DFT results

intermetallic MgPtZn2 in No. 225 by r2SCAN meta-GGA → dNN(Mg–Zn) 2.68 Å, dNN(Pt–Zn) 2.68 Å
BaMg(CO3)2 in R-3 by r2SCAN meta-GGA → dNN(C–O) 1.28 Å, dNN(Mg–O) 2.06 Å, dNN(Ba–O) 2.82 Å
C15H13BrO5S in No. 2 by r2SCAN+rVV10 → dNN(C–H) 1.08 Å, dNN(C–O) 1.22 Å, NN C–C separation 1.38 Å, dNN(O–S) 1.43 Å, dNN(C–Br) 1.89 Å
AgTeO4 in No. 66 by r2SCAN meta-GGA → dNN(Te–O) 1.91 Å, dNN(Ag–O) 2.16 Å
potassium barium molybdenum fluoride KBaMoF6 in No. 163 by r2SCAN+U → dNN(Mo–F) 2.07 Å, dNN(K–F) 2.62 Å, dNN(Ba–F) 2.65 Å
LaBi2O4Te in No. 123 by r2SCAN meta-GGA → dNN(Bi–O) 2.24 Å, dNN(La–O) 2.49 Å, dNN(Bi–Te) 3.79 Å
Kurrol's salt (NaPO3) in No. 14 by r2SCAN meta-GGA → dNN(P–O) 1.48 Å, dNN(Na–O) 2.33 Å
calcium rhodium nitride Ca3RhN3 in No. 63 by r2SCAN meta-GGA → dNN(Rh–N) 1.90 Å, dNN(Ca–N) 2.35 Å
indium tin antimonide InSnSb in No. 156 by r2SCAN+rVV10 → dNN(Sn–Sb) 2.97 Å, dNN(In–Sb) 3.08 Å
In2TeSe in No. 99 by r2SCAN+rVV10 → dNN(In–Se) 2.79 Å, dNN(In–Te) 3.01 Å
Ba4Cu3SnO9 in Pm-3n by r2SCAN meta-GGA → dNN(Cu–O) 1.92 Å, dNN(Sn–O) 2.07 Å, dNN(Ba–O) 2.82 Å
intermetallic MgAg2ZnAl in No. 156 by r2SCAN meta-GGA → dNN(Ag–Al) 2.55 Å, dNN(Ag–Zn) 2.55 Å, dNN(Mg–Ag) 2.68 Å
Ni2Rh9Ir in P4/mmm by r2SCAN meta-GGA → dNN(Ni–Rh) 2.63 Å, NN Rh–Rh separation 2.65 Å, dNN(Rh–Ir) 2.67 Å
TlAsO3 in No. 163 by r2SCAN+rVV10 → dNN(As–O) 1.84 Å, dNN(Tl–O) 2.48 Å
Nb2VMo3 in P4/mmm by r2SCAN meta-GGA → dNN(V–Mo) 2.70 Å, dNN(Nb–Mo) 2.77 Å
intermetallic TiNi4Al5 in No. 123 by r2SCAN meta-GGA → dNN(Ni–Al) 2.47 Å, dNN(Ti–Al) 2.82 Å
NaBBr3 in No. 14 by r2SCAN+rVV10 → NN B–B separation 1.70 Å, dNN(B–Br) 2.06 Å, dNN(Na–Br) 2.96 Å
intermetallic ScMn2Ga5 in No. 139 by r2SCAN meta-GGA → dNN(Mn–Ga) 2.60 Å, dNN(Sc–Ga) 2.81 Å
Cs2ZnO2 in P21/c by r2SCAN meta-GGA → dNN(Zn–O) 1.84 Å, dNN(Cs–O) 2.88 Å
lanthanum cobalt telluride La2Co2Te in No. 194 by r2SCAN meta-GGA → NN Co–Co separation 2.40 Å, dNN(La–Co) 3.08 Å, dNN(La–Te) 3.32 Å
intermetallic SrAl in No. 63 by r2SCAN meta-GGA → NN Al–Al separation 2.65 Å, dNN(Sr–Al) 3.44 Å
Mg2Ag7In2 in Imm2 by r2SCAN meta-GGA → NN Ag–Ag separation 2.77 Å, dNN(Mg–Ag) 2.86 Å, dNN(Ag–In) 2.88 Å
NpBrCl4 in No. 2 by r2SCAN+rVV10 → dNN(Np–Cl) 2.45 Å, dNN(Np–Br) 2.62 Å
Sc3P2Se in No. 164 by r2SCAN meta-GGA → dNN(Sc–P) 2.59 Å, dNN(Sc–Se) 2.80 Å